DFT results

GaLaOSe₂ in Pca2₁, orthorhombic
functional: HSE06
formation enthalpy: -1.99 eV atom⁻¹